Computed values

Within r²SCAN+rVV10, Bi4As3Se (No. 6) is found to have an energy of formation of -0.07 eV/atom.
ZnCd2MgTe4 (No. 111) was studied in HSE (remark: doubtful: it includes the strain energy of another functional's geometry), where its energy of formation equals -0.70 eV/atom.
CuSeO4 (cupric selenate) (No. 20) was studied in r²SCAN, where its energy of formation equals -0.64 eV/atom. Experimentally, CuSeO4 (phase not stated) has a formation enthalpy of -114.36 kcal/mol (298 K).
SnAuPt4 (No. 11) was studied in rMS-RPBEl (remark: doubtful: it includes the strain energy of another functional's geometry), where its energy of formation equals -0.18 eV/atom.
Within r²SCAN+U, a random alloy of Zn0.75Mg0.25V2O4 (I41/a) is found to have an energy of formation of -2.43 eV/atom.
GaFe6Ti (No. 65) was studied in r²SCAN, where its energy of formation equals -0.12 eV/atom.
AlCu3La2 (No. 194) was studied in r²SCAN, where its energy of formation equals -0.28 eV/atom.
Within r²SCAN, RbGeF5 (P4/mmm) is found to have an energy of formation of -2.85 eV/atom.
A random solid solution of Ti2InN0.75C0.25 (No. 194) was studied in r²SCAN, where its energy of formation equals -1.12 eV/atom.
Within r²SCAN+rVV10, NSe2 (No. 1) is found to have an energy of formation of 0.05 eV/atom.
Within r²SCAN, AlCuBPN4 (No. 82) is found to have an energy of formation of -0.78 eV/atom.
Pd2BiTe3 (No. 164) was studied in r²SCAN+rVV10, where its energy of formation equals -0.33 eV/atom.
CoPO3F·3H2O (No. 2) was studied in r²SCAN+U+rVV10, where its energy of formation equals -1.57 eV/atom.
In6Pt4Y (No. 121) was studied in r²SCAN, where its energy of formation equals -0.71 eV/atom.
Nb2Mn3Si (R-3m) was studied in r²SCAN+rVV10, where its energy of formation equals -0.35 eV/atom.
CoErC2 (No. 38) was studied in r²SCAN, where its energy of formation equals -0.42 eV/atom.